Calculated properties

Q: What does PET-OMAD-S (machine-learned potential) give for triclinic Ag5In4 (space group P-1) (remark: doubtful)?
A: The unit-cell volume is 173.0 Å³ and the number of formula units Z is 1.

Task: estimate the DFT (LDA) result for tetragonal Fe5GaSn2 (space group I4/mmm) (remark: doubtful: it relaxed to a cell whose proportions differ from the given one's by over 8%).
Answer: cell volume V 199.0 Å³, number of formula units Z 2 and volume per atom 12.44 Å³

Task: estimate the r2SCAN+U result for orthorhombic CuCr2WO8 (space group Cmmm).
Answer: cell volume 243.1 Å³, number of atoms in the cell 24 and volume per atom 10.13 Å³

Task: estimate the DFT (PBEsol) result for trigonal MoCoNiSi6 (space group P3m1).
Answer: volume of the unit cell (9 atoms) 122.8 Å³